Computed values

Tl2TeBr6 (P4/mnc); r2SCAN+rVV10; net moment per formula unit: 0.00 μB
2H-MoTe2 (P63/mmc); r2SCAN+D4; net moment per formula unit: 0.00 μB
Bi2Hf4N3 (R-3m); DFT-r2SCAN; net moment per formula unit: 0.00 μB
L21 MnAu2Al; PBE+SOC; net moment per formula unit: 3.81 μB
MoNi4Ru (C2/m); DFT-r2SCAN; net moment per formula unit: 0.82 μB
VMoN2 (P63/mmc); DFT-r2SCAN; net moment per formula unit: 0.00 μB
C10H10Br2Cl4CoN2 (P-1); r2SCAN+rVV10; net moment per formula unit: 3.00 μB
LaYTi2O5S2 (I4mm); DFT-r2SCAN; net moment per formula unit: 0.00 μB
L12 MnZn3 (Pm-3m); DFT-PBE (remark: not the ground state); net moment per formula unit: 2.60 μB
LiCa2Pd6 (Fm-3m); DFT-r2SCAN; net moment per formula unit: 0.00 μB
tetragonal TaO(PO4); DFT-r2SCAN; net moment per formula unit: 0.00 μB
MoSn2O6 (P42/mnm); DFT-r2SCAN (remark: other calculations of this phase find no net moment); net moment per formula unit: 2.00 μB
Zn2Nb2Se5 (P3); r2SCAN+rVV10 (remark: the magnetic order is undecided); net moment per formula unit: 0.65 μB
Ti2VPdN (P4/mmm); DFT-r2SCAN; net moment per formula unit: 0.00 μB
PbCuAsO4 (P-1); DFT-r2SCAN; net moment per formula unit: 0.00 μB
Sn2TaO6 (C2); r2SCAN+rVV10; net moment per formula unit: 0.00 μB
spinel CdCr2S4; DFT-PBEsol; net moment per formula unit: 6.00 μB
Co9PtNi2 (P4/mmm); DFT (LDA) (remark: another spin order may be lower); net moment per formula unit: 16.07 μB
Ru4CoPtNi2 (P4/mmm); DFT-r2SCAN (remark: another spin order may be lower); net moment per formula unit: 4.87 μB
Ac2MoH6 (Fm-3m); DFT-r2SCAN; net moment per formula unit: 0.00 μB
Cs2NiPdCoS4 (C2/m); DFT-r2SCAN (remark: another spin order may be lower); net moment per formula unit: 1.00 μB
In3SeBr7 (P3m1); r2SCAN+rVV10; net moment per formula unit: 0.00 μB
isoferroplatinum (FePt3); WC (remark: not the ground state); net moment per formula unit: 4.17 μB
V2Fe2Co2GaAl (P-4m2); DFT-r2SCAN; net moment per formula unit: 0.00 μB